Crystal, Symmetry, Method, Result
Tb3Ru4Si12, Cmce, r2SCAN meta-GGA, distance to the convex hull 3 meV atom⁻¹; D(EF) 0.21 per eV per atom; Sommerfeld parameter γ from the bare DOS at EF 9.5 mJ/(mol K²); density 6.65 g/cm³
LiPtCd2, Fm-3m, r2SCAN meta-GGA, distance to the convex hull 0.0 meV atom⁻¹; atomization energy per atom 2.82 eV per atom; D(EF) 0.31 per eV per atom; Sommerfeld parameter γ from the bare DOS at EF 2.88 mJ/(mol K²); density 10.37 g/cm³; ΔHf (incl. SOC) -0.455 eV per atom
TiRhPdCu, F-43m, r2SCAN meta-GGA, distance to the convex hull 40 meV atom⁻¹; atomization energy per atom 5.07 eV per atom; D(EF) 0.37 per eV per atom; Sommerfeld parameter γ from the bare DOS at EF 3.48 mJ/(mol K²); density 9.65 g/cm³
TiNbGe, P4/nmm, r2SCAN meta-GGA, distance to the convex hull 65 meV atom⁻¹; atomization energy per atom 5.56 eV per atom; D(EF) 0.48 per eV per atom; Sommerfeld parameter γ from the bare DOS at EF 3.42 mJ/(mol K²); density 7.21 g/cm³